Computed values

| formula | space group | theory | unit cell volume [Å³] | number of formula units Z |
|---|---|---|---|---|
| Br1 Cs2 I5 K4 | No. 38 | DFT (r2SCAN) | 1175 | 2 |